Calculations on CaCu2P2 [P-3m1] with PBEsol yield a volume of the conventional unit cell (Z = 1) of 83.87 Å³.
With r²SCANh, we obtain for triclinic La16Ir15AsO48 [No. 1] a volume of the conventional unit cell (Z = 1) of 1017 Å³ and a volume per atom of 12.71 Å³.
With r2SCAN, we obtain for tetragonal MgMnSn [No. 129] a volume of the conventional unit cell of 125.6 Å³ and a number of atoms in the cell of 6.
Calculations on orthorhombic Cu3FeSe2S2 [No. 35] with PBEsol yield a volume of the conventional unit cell of 305.1 Å³ and a number of atoms in the cell of 16.